First-principles data

Ba3MgO (Pm-3m) | PBEsol | lowest zone-center optical phonon frequency (negative if imaginary) 44.54 cm^-1 | electron-phonon interaction constant lambda 0.691 | mean free path of electrons at 300 K 3.050 nm
CsZnSb (P-6m2) | HSE06 | lowest zone-center optical phonon frequency (negative if imaginary) 53.09 cm^-1